Simulation summary

When a vertical ZrSe<sub>3</sub>/Cu<sub>2</sub>WS<sub>4</sub> heterostructure of monolayers is calculated with r²SCAN+rVV10 with HSE06 band edges (remark: this method failed a lab check: barrier for holes), the valence band offset (bottom layer relative to the top layer) is -0.526 eV.

We ran HSE06 on Ti<sub>2</sub>SiC in P4/mmm (-0.5% uniaxial strain along [100]) and found that its lowest zone-centre optic mode frequency (negative when imaginary) is -75.90 1/cm.

We ran r²SCAN shifted to the HSE06 gap on trigonal CsNaCeF6 in P-31c, No. 163 and found that its real part of the refractive index at 589 nm with the electric field perpendicular to c is 1.44 and its refractive index along the c axis at 589 nm is 1.43.

We ran PBEsol on monoclinic copper germanium sulfide and found that its density is 4.564 g/cm^3, its mean nearest-neighbor separation is 2.239 Å, its a-axis length is 6.384 Å, its b lattice parameter is 11.13 Å, its c-axis lattice parameter is 6.417 Å and its conventional-cell β is 109.2 °. In experiments on it, the density is 4.36 g/cm³ and a = 5.3 Å (on the paper's own axes).